First-principles data

r²SCAN run on BiFeKO₆Os [R3, No. 146] finished: unit cell volume (hexagonal axes, 30 atoms) = 376.8 Å³
GGA-PBEsol run on CoPt5Cu4 [P4/mmm] finished: conventional cell volume (Z = 1) = 132.0 Å³
GGA-PBEsol run on BHf₄N [Cmmm, No. 65] finished: cell volume = 194.7 Å³, number of atoms in the cell = 12
PET-MAD-S 1.6 (machine-learned potential) run on 2H-CuGaO₂ [P6₃/mmc, No. 194] finished: conventional cell volume = 87.23 Å³, number of formula units Z = 2
GGA-PBEsol run on AuMgP [P3m1, No. 156] finished: unit cell volume (Z = 2) = 118.6 Å³
MACE-MPA-0 (machine-learned potential) run on O₆Sr₂TiZr [P4/mmm, No. 123] finished: unit-cell volume = 135.8 Å³, number of formula units Z = 1, volume per atom = 13.58 Å³
r²SCAN run on Ba₂CuPd₆S₂Sb₈Sc₈ [P4̄m2, No. 115] finished: unit-cell volume (27 atoms) = 625.0 Å³
r²SCAN run on PtRuW [P4/nmm, No. 129] finished: unit cell volume = 89.29 Å³, number of formula units Z = 2
r2SCAN+D3(BJ) run on beryllium selenide [P4₂/mnm, No. 136] finished: conventional cell volume (Z = 4) = 141.5 Å³
r²SCAN run on AgAlS₄Sb [Imma, No. 74] finished: unit cell volume (28 atoms) = 590.5 Å³
GGA-PBEsol run on Cu3Si2 [R-3m] finished: cell volume V (hexagonal axes, Z = 3) = 182.3 Å³, volume per atom = 12.15 Å³
r²SCAN run on Br₅Cs₂SrTl [C2, No. 5] finished: unit-cell volume (36 atoms) = 1515 Å³
r2SCAN+rVV10 run on Tl2CdCl4 [Pbam] finished: unit-cell volume (14 atoms) = 392.1 Å³, volume per atom = 28.01 Å³
rev-vdW-DF2 run on tin monosulfide [Cmc2₁, No. 36] finished: volume of the conventional unit cell (Z = 4) = 197.8 Å³
r²SCAN run on Ca₄Mg₂N₃ [P3̄m1, No. 164] finished: cell volume V = 174.5 Å³, number of atoms in the cell = 9
PBE0 run on ThMn12-type titanium beryllide finished: unit cell volume (Z = 2) = 220.5 Å³, volume per atom = 8.480 Å³
GGA-PBEsol run on Li4CuNCl2 [Immm] finished: volume of the unit cell = 245.1 Å³, number of formula units Z = 2
HISS run on CaCo₂Ge₂ [I4/mmm, No. 139] finished: cell volume V = 156.7 Å³, number of atoms in the cell = 10
GGA-PBE run on BiLiMn [P4/nmm, No. 129] finished: conventional cell volume (Z = 2) = 127.0 Å³, volume per atom = 21.16 Å³
r²SCAN run on C3Si3N8 [P-6] finished: cell volume V = 114.7 Å³, number of formula units Z = 1
r2SCAN+rVV10 run on F₃K [Pnma, No. 62] finished: unit cell volume (Z = 4) = 239.2 Å³, volume per atom = 14.95 Å³
r2SCAN+SOC run on Fr2NbSeCl5 [I4mm] finished: unit cell volume (18 atoms) = 603.4 Å³
r²SCAN run on beta-tantalum [P4₂/mnm, No. 136] finished: cell volume = 552.9 Å³, number of atoms in the cell = 30, volume per atom = 18.43 Å³
r²SCAN run on MoNb₂Ru₉ [P4/mmm, No. 123] finished: cell volume V = 172.6 Å³, number of formula units Z = 1, volume per atom = 14.38 Å³
rev-vdW-DF2 run on 1T-platinum disulfide [P3̄m1, No. 164] finished: unit cell volume (Z = 1) = 54.36 Å³
r²SCAN run on ZrTiC [R3m] finished: cell volume (hexagonal axes) = 136.5 Å³, number of formula units Z = 3, volume per atom = 15.17 Å³
GGA-PBEsol run on BrCl₂H₃I₃K₃ [P1, No. 1] finished: unit cell volume (12 atoms) = 436.7 Å³
r2SCAN+rVV10 run on NiSe₅Zr [P2₁/m, No. 11] finished: unit cell volume (14 atoms) = 313.9 Å³, volume per atom = 22.42 Å³
PET-MAD-S 1.6 (machine-learned potential) run on AsBInSb [R3m, No. 160] finished: cell volume (hexagonal axes) = 267.1 Å³, number of formula units Z = 3
GGA-PBEsol run on BCNiY [P4/nmm, No. 129] finished: volume of the conventional unit cell = 94.14 Å³, number of atoms in the cell = 8
GGA-PBEsol run on cesium hexafluorostannate [Fm3̄m, No. 225] finished: conventional cell volume = 765.1 Å³, number of formula units Z = 4
PET-OMAD-S (machine-learned potential) run on CsInCdCl6 [P312] finished: unit cell volume = 296.7 Å³, number of atoms in the cell = 9